When Ca₂Pd₄GaSn₃ in P4̄m2, tetragonal is calculated with r²SCAN, the mean Bader basin volume (Ca) is 14.9 Å³, the mean Bader basin volume (Pd) is 23.8 Å³, the mean Bader basin volume (Ga) is 18.3 Å³ and the mean Bader basin volume (Sn) is 23.6 Å³.
We ran r²SCAN on B2 W₀.₅Mo₀.₅ and found that its mean Bader basin volume (W) is 16.5 Å³ and its mean Bader basin volume (Mo) is 15.0 Å³.